| compound | space group | case | functional | result |
|---|---|---|---|---|
| trigonal Rb2ZrAs2S6 | P-3, #147 | - | r2SCAN+rVV10 | shear modulus 17.8 GPa; Young's modulus 45.7 GPa; Poisson ratio 0.28; density 3.40 g/cm³; hydrostatic bulk modulus 32.5 GPa; universal anisotropy index 0.80 |
| P4/mcc NbTe4(100) on P6/mmm ThNi2(0001) | - | - | r2SCAN+rVV10 | work of separation 2.01 J/m²; shortest distance across 2.42 Å; contact potential -0.10 eV |
| Mg2Cd2Te3Se | C2 | F on Se's site, in the growth that favours it most | r2SCAN+rVV10 with HSE06 band edges | formation energy with Fermi level in mid gap 1.13 eV |
| triclinic MnP3O9 | P-1, #2 | - | r2SCAN+U | field gradient Vzz (Mn) -3.91 ×10²¹ V/m²; field gradient's asymmetry (Mn) 0.70; quadrupole coupling size (Mn) 31.2 MHz; highest NQR line (Mn) 8.68 MHz |
| Sr3SnSe4 | Pmm2 | at 300 K | r2SCAN+rVV10 | lattice thermal conductivity within one 100 nm grain (a) 3.3 W/(m K); lattice thermal conductivity within one 100 nm grain (b) 1.7 W/(m K); lattice thermal conductivity within one 100 nm grain (c) 2.9 W/(m K) |
| Hf5Ge3 (0001) (P6_3/mcm)/CaF2 (111) (Fm-3m) junction | - | - | r2SCAN+rVV10 | shortest distance across 2.15 Å; interface dipole 1.23 eV |
| Sc2NiSb | Amm2 | on the lattice of Sc2NiAs | r2SCAN+rVV10 | density of states within about 0.2 eV of the Fermi level 0.496 states/eV per atom; mean Fermi velocity 3.370 10⁵ m/s |
| monoclinic Tl3In2Br5 | C2/m, #12 | - | r2SCAN+rVV10 shifted to the HSE06 gap | refractive index at 589 nm (at 9° from c) 2.58; refractive index at 589 nm (nearly perpendicular to the bc plane) 2.59; refractive index at 589 nm (along b) 2.60 |
| tetragonal scheelite LuNbO4 | - | hydrogen in an interstitial position | r2SCAN with HSE06 band edges | zero phonon line (hole capture at charge -1) 3.81 eV; relaxation energy (hole capture at charge -1) 2.44 eV; emission peak if radiative (hole capture at charge -1) 1.37 eV; emission width at 300 K (hole capture at charge -1) 0.93 eV |
| monoclinic Sc4GeSeS2 | P2/m, #10 | - | r2SCAN | resistivity times mean free path along worst axis 21.7 ×10⁻¹⁶ Ω m² |
| monoclinic CsH3PO3F | P2_1/c, #14 | - | r2SCAN + SOC | valence spin splitting 0.00 meV; valence spin splitting coefficient α 0.00 eV Å; conduction spin splitting 0.00 meV; conduction spin splitting coefficient α 0.00 eV Å |
| tetragonal CuAuAl2Te4 | I-4, #82 | n-type conduction | HSE06 + SOC | Seebeck coefficient at 600 K (doping 1e+18 per cm³) -332 μV/K; Seebeck coefficient at 600 K (doping 1e+19 per cm³) -163 μV/K; Seebeck coefficient at 600 K (doping 1e+20 per cm³) -126 μV/K |
| Ba2PtAg3Sn4 | P-4m2 | - | r2SCAN | mean Bader charge (Ba) 1.30 e; mean Bader charge (Pt) -1.12 e; mean Bader charge (Ag) -0.50 e; mean Bader charge (Sn) 0.00 e |
| triclinic C20H38N2O8 | P-1, #2 | - | r2SCAN+rVV10 | bulk modulus 13 GPa |
| tetragonal Zr2InZn | P4/mmm, #123 | - | SG4 | lowest optical phonon at the zone centre (negative if imaginary) 100.5 cm⁻¹ |
| monoclinic NiNb2N4 | C2/c, #15 | - | r2SCAN | volume 12 Å³/atom |